PbRu2ZrO6 [R3, no. 146], v(Zr)× center, 40-atom simulation cell
functional: r²SCAN
mean outward relaxation of the nearest neighbours around the defect: 0.344 Å
maximum host-atom displacement Δr_max: 0.440 Å

LaYSc6 [P-6m2]
functional: r²SCAN
PDOS(EF) of lanthanum 5d orbitals per eV per atom of La: 0.93
PDOS(EF) of lanthanum 4f orbitals per eV per atom of La: 0.14
PDOS(EF) of yttrium 4d orbitals per eV per atom of Y: 0.95
PDOS(EF) of scandium 3d orbitals per eV per atom of Sc: 0.99

NaCu3Te2 [R-3m]
functional: r²SCAN
electric field gradient (EFG) Vzz at sodium nuclei: -0.65 ×10²¹ V/m²
ηQ(Na): 0.00
magnitude of e²qQ/h at the Na site: 1.62 MHz
highest NQR transition frequency for Na: 0.812 MHz
electric field gradient (EFG) Vzz at tellurium nuclei: 15.3 ×10²¹ V/m²
ηQ(Te): 0.00

RbKHgO [Imm2, no. 44]
functional: r²SCAN+rVV10
mh* (∥ a): 0.53 m_0
mh* (∥ b): 1.9 m_0

La3AgGeTe7 [P63, no. 173]
functional: r²SCAN+rVV10 shifted to the HSE06 gap
theoretical excess of the optical onset over the energy gap: 0.53 eV
threshold energy for direct absorption of 10 per micrometer: 1.95 eV
direct optical absorption coefficient α at λ = 589 nm: 15 per μm
ideal PCE at 0.5 μm absorber thickness (direct transitions only): 19.0 %

SrCa2F7 [Cm, no. 8]
functional: HSE06
largest sphere-integrated F moment magnitude: 0.68 μB

C12H5Cl2N5O7 [P-1, no. 2]
functional: r²SCAN+rVV10
density of states effective mass for electrons: 8.2 m_0
300 K effective density of conduction-band states NC: 5.9e+20 per cm³
energy difference between the first and second conduction bands: 0.01 eV
hole effective mass mh*: 10 m_0
density-of-states mass md* for holes: 11 m_0
effective density of states in the valence band at 300 K: 8.7e+20 per cm³

ThPaSbN2 [I4mm, no. 107], recoil-free γ-ray resonance absorption by antimony-121
functional: r²SCAN
isomer shift (IS) at the Sb site relative to InSb: 0.91 mm/s
Sb quadrupole coupling constant: 1.32 mm/s
electric field gradient (EFG) Vzz at antimony nuclei: -3.01 ×10²¹ V/m²
ηQ(Sb): 0.00

La2NiCuBi4 [P-4m2, no. 115]
functional: r²SCAN+rVV10
density of states at the Fermi level with spin-orbit coupling: 0.48 per eV per atom

Sc4AlSeS2 [P2/m, no. 10]
functional: PBEsol
bulk elastic modulus: 89 GPa

TlNdS2 [R-3m, no. 166]
functional: GW (G0W0@r²SCAN)
remark: 4f levels left out
theoretical energy band gap: 2.74 eV

β-SrCN2 [R-3m, no. 166], Na(Sr) center
functional: r²SCAN with HSE06 band edges
remark: further charges may be stable
acceptor ionization energy (0/−): 1.11 eV
(0/−) acceptor level below the conduction band: 3.27 eV

LiTaIrAl [F-43m, no. 216], under biaxial strain of +4.5% in the (001) plane, other dimensions fixed
functional: PBEsol
remark: doubtful
static dielectric constant: 39.2

CuMg30FeO32 [P4/mmm, no. 123]
functional: HSE06
largest sphere-integrated Fe moment magnitude: 3.37 μB
largest sphere-integrated Cu moment magnitude: 0.77 μB

amorphous Hf82Sc12Si6 oxynitride with 30% N
functional: r²SCAN+rVV10
remark: a learned potential made the glass
vibrational specific heat (harmonic, T = 500 K): 0.330 J g⁻¹ K⁻¹
vibrational specific heat (harmonic, T = 600 K): 0.342 J g⁻¹ K⁻¹

AgCuHg2F8 [P-1]
functional: r²SCAN shifted to the HSE06 gap
refractive index at 589 nm in a direction 35° from the b axis: 1.70
RI at 589 nm (vibration direction 39° from a): 1.90
refractive index n for 589 nm light polarised at 10° to the c axis: 2.02

TaNb12Au3 [Pmmm, no. 47]
functional: r²SCAN
density of states at the Fermi level with spin-orbit coupling: 1.06 per eV per atom

BaSr3Ca2Mo2O12 [R3m]
functional: r²SCAN
avg. Bader charge (Ba): 1.60 e
avg. Bader charge (Sr): 1.66 e
avg. Bader charge (Ca): 1.55 e
avg. Bader charge (Mo): 2.90 e
avg. Bader charge (O): -1.29 e

Rb2CaMnF6 [Fm-3m, no. 225]
functional: r²SCAN+U
me*: 0.50 m_0

Ga2InNSbAs [Cm]
functional: HSEsol+SOC
volume: 21.0 Å³/atom

LuCdSn [I4/mmm, no. 139]
functional: r²SCAN
imaginary part of the interband dielectric function at 3 eV: 18
imaginary part of the interband dielectric function at 5 eV: 7.2

Ba5Al3F19 [I4/m, no. 87]
functional: r²SCAN
avg. Bader charge (Ba): 1.75 e
avg. Bader charge (Al): 2.64 e
avg. Bader charge (F): -0.88 e

Tl2AgGdI6 [P-3]
functional: r²SCAN+rVV10
effective density of states in the valence band at 300 K: 1e+20 per cm³
VB1–VB2 splitting in the spin channel of the VBM: 0.13 eV
ΔE to VB top of opposite spin: 0.03 eV

SrSb2 [Cmm2, no. 35]
functional: r²SCAN+rVV10
imaginary part of the interband dielectric function at 3 eV: 13
imaginary part of the interband dielectric function at 5 eV: 8.0